Calculated properties

| formula | symmetry | theory | surface energy σ [J m⁻²] |
|---|---|---|---|
| Fe$_{5}$Ti (010) surface | Cmmm, #65 | r2SCAN | 2.30 |